compound	symmetry	system	functional	result
Sr2Ge	Fm-3m	element: Ge	r2SCAN, harmonic, at constant volume	r²SCAN-calculated harmonic lattice heat capacity C$_v$ at 298 K 73.2 J/(mol K)
YTiRuO$_6$ (yttrium titanium ruthenium oxide)	P2/c, no. 13	-	a learned potential, harmonic, at constant volume, without any electrons' part, on a structure that the potential relaxed and DFT didn't	constant-volume heat capacity C$_V$ at 298 K (MLIP, harmonic approximation) 166.5 J/(mol K)